Mn3WO6 (R-3, No. 148)
functional: r2SCAN+U
elastic compliance sum S11 + S12 at 0 K: 4.91 1/TPa
elastic compliance S13 at 0 K: -2.92 1/TPa
elastic compliance S33 at 0 K: 9.42 1/TPa

SrSi2O5 (Cmce, No. 64)
functional: r²SCAN
elastic compliance S11 at 0 K: 2.70 1/TPa
elastic compliance S22 at 0 K: 3.13 1/TPa
elastic compliance S33 at 0 K: 5.60 1/TPa
elastic compliance S12 at 0 K: -0.74 1/TPa
elastic compliance S13 at 0 K: -0.38 1/TPa
elastic compliance S23 at 0 K: -0.47 1/TPa